DFT results

* Hg2Zn3SeTe4 [Cm]: PBEsol unit cell volume 587.8 Å³, number of formula units Z 2, volume per atom 29.39 Å³
* SrCd2Ge2 [I4/mmm]: MACE-MPA-0 (machine-learned potential) unit cell volume (10 atoms) 243.1 Å³
* YHfCu2 [P4/mmm]: MS-B86bl unit cell volume 75.09 Å³, number of formula units Z 1, volume per atom 18.77 Å³
* skippenite (Bi2Se2Te) [R-3m]: rVV10 unit cell volume (hexagonal axes) 478.1 Å³, number of atoms in the cell 15